Computed values

r2SCAN+rVV10 with HSE06 band edges run on TiNb3O6(10-11)/La2Zr2O7(110) heterointerface finished: Ev(TiNb3O6) - Ev(La2Zr2O7) = 2.66 eV, Ec(TiNb3O6) - Ec(La2Zr2O7) = -1.54 eV
r2SCAN run on La2RhPd4Sb3 (P-4m2) finished: density of states at the Fermi level with spin-orbit coupling = 0.70 per eV per atom
r2SCAN+rVV10 run on Rb2PtI4 (I4/mmm) finished: valence-band hole effective mass within the ab plane = 4.6 mₑ, effective hole mass along the crystallographic c axis = 1.4 mₑ
r2SCAN, for the best-conducting or the mean polarisation run on Cs2GaO2 (Ibam), wavelength: 555, thickness: 200 finished: ħω_p of the lowest plasmon (most conductive polarisation or polarisation average) = 1.56 eV, photon energy at which the imaginary part of the interband dielectric function reaches 1 (highest-conductivity polarization or polarization average) = 6.25 eV
r2SCAN run on Y3Ag2 (I4/mmm) finished: average volume per atom = 25.8 Å^3/atom
r2SCAN with HSE06 band edges run on monoclinic gallium(III) oxide, B dopant on a Ga site, site 4i at 0.09 0 0.29 finished: (+/0) CTL above the VBM = 1.11 eV, (+/0) CTL below the CBM = 3.07 eV
r2SCAN run on Sr2TaN3 (Cmc21) finished: largest electro-optic tensor element rij = 3.05 pm/V, max. electro-optic FOM (n³r) = 33.2 pm/V, largest n³r divided by the dielectric constant along the field = 2.58 pm/V
r2SCAN run on Ca4Ni (Pm-3m) finished: average volume per atom = 34.7 Å^3/atom
r2SCAN run on a-HfSiZrTaOx (Hf:Si:Zr:Ta = 77:9:9:5) (remark: a learned potential made the glass) finished: static dielectric constant = 18.807
r2SCAN+rVV10 run on PbIrCl6 (P-1) finished: calculated Eg^dir = 0.13 eV
r2SCAN run on V2N (divanadium nitride) (P42/mnm) finished: average volume per atom = 10.6 Å^3/atom
r2SCAN run on Ru2RhCo4 (Cm) finished: DOS within ~0.4 eV of EF = 1.047 states/eV per atom, spin polarization P close to the Fermi level = -28.09 %, highest spin magnetic moment among all atomic sites = 1.971 μ_B